wurtzite zinc selenide (space group #186) was studied in PET-OMAD-S (machine-learned potential), where its unit cell volume (Z = 2) equals 89.49 Å³.
CdIn₂GeSe₄ (space group #121) was studied in r²SCAN0, where its unit cell volume equals 435.4 Å³ and its number of atoms in the cell equals 16.
In₄Ir₅Fe (space group #123) was studied in PBEsol, where its volume of the unit cell equals 158.7 Å³ and its number of formula units Z equals 1.
Within r2SCAN, lithium bismuthate (space group #167) is found to have a unit cell volume (hexagonal axes, 30 atoms) of 357.7 Å³ and a volume per atom of 11.92 Å³.
GaHg₂AgSe₃S (space group #8) was studied in PBEsol, where its volume of the unit cell equals 410.8 Å³, its number of formula units Z equals 2 and its volume per atom equals 25.67 Å³.
Within LDA, IrPtNiAl3 (space group P4mm) is found to have a conventional cell volume (Z = 1) of 77.23 Å³.
Within BLYP, rhenium triboride (space group #166) is found to have a conventional cell volume (hexagonal axes) of 228.1 Å³ and a number of atoms in the cell of 24.
YScIr2 (space group Fm-3m) was studied in r2SCAN, where its conventional cell volume equals 292.5 Å³ and its number of formula units Z equals 4.